DFT (r2SCAN) predicts that H6RuSr2 [Fm-3m] (remark: without LO-TO splitting) has a highest optical phonon frequency at Γ of 1786 1/cm.

DFT (r2SCAN) gives Au2LiMgSr [I-4m2] a wavelength of the reflectance dip of 700 nm and a reflectivity at the bottom of the spectral dip of 66 %.

r2SCAN+rVV10 with HSE06 band edges gives the indium vacancy in AsIn2P [I-42d] (remark: further charges may be stable) an E_ZPL (hole capture, initial charge -3) of 0.68 eV, an E_rel (h⁺ capture at q = -3) of 0.08 eV, a PL band maximum ħω_max for radiative capture of a VBM hole in charge state -3 of 0.59 eV and a spectral width of the emission at T = 300 K (h⁺ capture, initial q = -3) of 0.15 eV.

Measurements on ZnS (zincblende, F-43m) find a linear thermal expansion coefficient of 6.2 10⁻⁶/K (300 K) and a Grüneisen parameter of -0.14 (low-temperature limit, from thermal expansion). DFT (r2SCAN) gives 8H-ZnS [P63mc] an average linear thermal expansion coefficient at 300 K of 7.1 ppm/°C, a mean CLTE, 300 K to 1000 K of 8.0 ppm/°C, a full-QHA average linear expansion coefficient α at 300 K of 7.3 ppm/°C, a thermodynamic Gruneisen parameter (300 K) of 0.86, a thermal pressure coefficient γV at 300 K of 1.6 MPa/K and a zero-point volume expansion of 0.53 % of volume.

HSE06 + SOC predicts that holes in the valence band of Ba3F2In2O5 [I4/mmm] has a peak thermoelectric power factor per relaxation time at 300 K of 10 ×10¹⁰ W/(m K² s), a peak thermoelectric power factor per relaxation time at 600 K of 20 ×10¹⁰ W/(m K² s) and a peak thermoelectric power factor per relaxation time at 900 K of 28 ×10¹⁰ W/(m K² s).

r2SCAN+rVV10 predicts that Ru2Se4Sn [Pc] has a net magnetic moment μ of 0.00 μB/atom.

DFT (r2SCAN) predicts that La5Pt2Si2 [Cmce] has a first-neighbor distance r(Si–Si) of 2.49 angstrom and a distance between the nearest lanthanum and platinum atoms of 3.01 angstrom.

optB88-vdW gives PdTi2 [Fmmm] a mean density of states in a window of roughly ±0.4 eV centred on EF of 0.804 states/eV per atom.

DFT (r2SCAN) gives HfN3Sc2 [P6_3/mmc] a net magnetic moment μ of 0.08 μB/atom.

DFT (r2SCAN) predicts that ZnAlF5·2H2O [Imma] has an electron polaron coupling constant α of 4.06, a polaronic binding energy of a conduction electron of 239 meV, a polaron mass for electrons of 1.4 mₑ, a hole–LO-phonon Fröhlich coupling αh of 13.6 and an effective LO phonon energy ħω_LO of 56 meV.

DFT (r2SCAN) predicts that BCu2InS4 [I-4] has a vibrational Helmholtz free energy at 50 K of 48 meV atom⁻¹, a vibrational Helmholtz free energy at 100 K of 45 meV atom⁻¹, a vibrational Helmholtz free energy at 200 K of 30 meV atom⁻¹, a vibrational Helmholtz free energy at 298 K of 6 meV atom⁻¹, a vibrational Helmholtz free energy at 600 K of -107 meV atom⁻¹ and a vibrational Helmholtz free energy at 1000 K of -314 meV atom⁻¹.

DFT (r2SCAN) predicts that 1212-type Ba2Cu2O7TlY has a volume of 14.3 Å³/atom.